First-principles data

| Compound | Space group | System | Functional | Remark | Result |
|---|---|---|---|---|---|
| ScNbO₄ | No. 30 | Zr-for-Sc substitution | r²SCAN with HSE06 band edges | further charges may be stable | transition level above valence band (+1/0) 4.17 eV; transition level below conduction band (+1/0) 0.75 eV |
| Sr₂GaNbO₆ | No. 87 | Fe-for-Nb substitution | HSE | further charges may be stable | transition level above valence band (+2/0) 0.43 eV; transition level below conduction band (+2/0) 4.53 eV; transition level above valence band (0/-1) 1.39 eV; transition level below conduction band (0/-1) 3.57 eV; transition level above valence band (-1/-2) 1.45 eV; transition level below conduction band (-1/-2) 3.51 eV |